Calculated properties

Formula & Space group & Case & Functional & Remark & Result \\
\hline
cubic O$_3$Y$_2$ & Ia$\bar{3}$, no. 206 & Zn dopant on an Y site (Zn$_{\mathrm{Y}}$) & PBE0 & some electrons of Zn_Y(-3) may be the host's own & metastable (-2/-3) level relative to the valence band maximum 5.53 eV \\
Ba2V3F10 & C2/m & - & r²SCAN+U shifted to the HSE06 gap & - & direct absorption edge (α = 1 μm⁻¹) 4.65 eV; calculated E$_{onset}$ − E$_g$ 0.70 eV; direct absorption edge (α = 10 μm⁻¹) 5.77 eV; coefficient of direct absorption for 589 nm light 0.00 per μm; ideal solar cell efficiency for a 0.5 μm thick absorber with direct absorption only 0.0 % \\
Li4SrP2 & R-3m & - & HSE06 + spin-orbit coupling & - & σ$_a$/τ (undoped, 900 K) 0.00046 ×10¹⁸ per Ω m s; undoped electrical conductivity over relaxation time along the c axis at 900 K 0.00045 ×10¹⁸ per Ω m s \\
monoclinic BaO$_8$TiV$_2$ & C2/m, no. 12 & mobile holes (h⁺) & r²SCAN + spin-orbit coupling & - & Seebeck coefficient at 900 K and a carrier concentration of 1e+18 cm⁻³ 787 μV K⁻¹; Seebeck coefficient at 900 K and a carrier concentration of 1e+19 cm⁻³ 588 μV K⁻¹; Seebeck coefficient at 900 K and a carrier concentration of 1e+20 cm⁻³ 390 μV K⁻¹; Seebeck coefficient at 900 K and a carrier concentration of 1e+21 cm⁻³ 197 μV K⁻¹ \\
monoclinic Ag$_2$GaZn$_2$ & C2/c, no. 15 & - & DFT-r2SCAN & - & zz component of the Ga electric-field-gradient tensor in its principal axis system 2.43 ×10²¹ V/m²; EFG asymmetry (Ga) 0.74; magnitude of the Ga quadrupole coupling constant 10.0 MHz; frequency of the uppermost Ga NQR line 5.46 MHz \\
monoclinic O$_4$TeZn & P2/c, no. 13 & - & DFT-r2SCAN & - & highest principal lattice thermal conductivity (LTC) at 300 K from an r2SCAN phonon BTE calculation 8.09 W m-1 K-1 \\
Sn2Ta2O7 & Fd-3m & electrons & r²SCAN + spin-orbit coupling & - & Seebeck coefficient at 600 K and a carrier concentration of 1e+18 cm⁻³ -760 μV K⁻¹; Seebeck coefficient at 600 K and a carrier concentration of 1e+19 cm⁻³ -562 μV K⁻¹; Seebeck coefficient at 600 K and a carrier concentration of 1e+20 cm⁻³ -365 μV K⁻¹; Seebeck coefficient at 600 K and a carrier concentration of 1e+21 cm⁻³ -175 μV K⁻¹ \\
cubic IrLi$_2$Mg & P$\bar{4}$3m, no. 215 & (110) face, terminated by a half-occupied layer of Li, with Li$_2$Mg$_2$Ir$_2$ beneath & DFT-r2SCAN & - & workfunction 3.73 eV \\
orthorhombic Li$_2$O$_4$SiZn & Pmn2$_1$, no. 31 & - & DFT-r2SCAN & - & electron Fröhlich parameter α$_e$ 1.68; binding energy of the electron polaron 142 meV; m*$_{pol}$ (electron) 0.63 m₀; mean energy of the longitudinal polar phonons 83 meV \\
Sr2Pb & Fm-3m & - & DFT-r2SCAN & - & G-modulus 17 GPa; Young's modulus of elasticity 41 GPa \\
monoclinic FeO$_4$Ta & P2/c, no. 13 & for T = 600 K & r²SCAN+U & - & median mean free path (MFP) of heat-conducting phonons 17 nm; median group velocity v$_g$ of the heat carriers 2.9 km s⁻¹; median relaxation time of heat-carrying phonons 5.3 ps \\
tetragonal PbSr$_4$Te$_5$ & I4/m, no. 87 & - & MACE-MPA-0 (machine-learned potential) & - & min. optical phonon freq. at Γ (imag. as negative) 34.19 1/cm \\
NbTaSi2C4 & P3m1 & -2.4% uniaxial strain along [11-20] & DFT-r2SCAN & - & calculated bandgap energy 0.00 eV \\
monoclinic Cl$_6$Cs$_5$Rb & C2/m, no. 12 & - & r²SCAN+rVV10 shifted to the HSE06 gap & - & direct absorption edge (α = 1 μm⁻¹) 6.31 eV; calculated E$_{onset}$ − E$_g$ 0.05 eV; direct absorption edge (α = 10 μm⁻¹) 6.75 eV; coefficient of direct absorption for 589 nm light 0.00 per μm; ideal solar cell efficiency for a 0.5 μm thick absorber with direct absorption only 0.0 % \\
rhombohedral As$_4$S$_2$Se & R$\bar{3}$m, no. 166 & - & r²SCAN+D4 & - & atomic volume 22.0 A^3/atom \\
triclinic Mn$_3$O$_6$Re & P1, no. 1 & - & DFT-HSE06 & - & calculated minimum direct energy gap 1.09 eV \\
Ga$_{0.625}$V$_{0.375}$N & P6$_3$mc, no. 186 & disordered solid solution & DFT-r2SCAN & - & formation energy per atom -0.69 eV/atom \\
Pt$_5$Se$_4$(10$\bar{2}$)/FeSn(10$\bar{1}$0) interface & - & - & r²SCAN+rVV10 & - & work of separation 1.51 J m⁻²; minimum interfacial distance 2.42 Å; work function of Pt$_5$Se$_4$ minus that of FeSn 0.84 eV \\
tetragonal CoNiSc$_2$ & P4/mmm, no. 123 & - & DFT-r2SCAN & - & zz component of the Sc electric-field-gradient tensor in its principal axis system 0.42 ×10²¹ V/m²; EFG asymmetry (Sc) 0.00; magnitude of the Sc quadrupole coupling constant 2.26 MHz; frequency of the uppermost Sc NQR line 0.484 MHz; zz component of the Co electric-field-gradient tensor in its principal axis system 0.99 ×10²¹ V/m²; EFG asymmetry (Co) 0.00 \\
orthorhombic O$_4$SeTl$_2$ & P2$_1$2$_1$2$_1$, no. 19 & - & DFT-r2SCAN & - & calculated minimum direct energy gap 3.90 eV; calculated E$_g$^SOC 3.68 eV \\
CaBiOsO6 & P-31c & - & DFT-r2SCAN & - & average Ca Bader charge 1.66 e; average Bi Bader charge 2.16 e; average Os Bader charge 2.64 e; average O Bader charge -1.08 e \\
half-Heusler NiSnTi & F$\bar{4}$3m, no. 216 & conduction electrons & HSE06 + spin-orbit coupling & - & Seebeck coefficient at 600 K and a carrier concentration of 1e+18 cm⁻³ -415 μV K⁻¹; Seebeck coefficient at 600 K and a carrier concentration of 1e+19 cm⁻³ -434 μV K⁻¹; Seebeck coefficient at 600 K and a carrier concentration of 1e+20 cm⁻³ -246 μV K⁻¹; Seebeck coefficient at 600 K and a carrier concentration of 1e+21 cm⁻³ -89 μV K⁻¹ \\
tetragonal AgPd$_2$Pt & P4/mmm, no. 123 & - & SevenNet-0 (machine-learned potential) & - & C$_{44}$ 62.70 GPa; isotropic Poisson ratio (VRH) 0.368; longitudinal acoustic velocity (polycrystalline average) 4.053 km s⁻¹; shear sound speed (polycrystalline) 1.852 km s⁻¹; elastic Debye temperature θ$_D$ 246.2 K \\
tetragonal Cu$_2$MgSnTe$_4$ & I$\bar{4}$2m, no. 121 & - & r²SCAN+rVV10 & - & calculated volume deformation potential of the minimum direct band gap -2.18 eV; K 49.9 GPa \\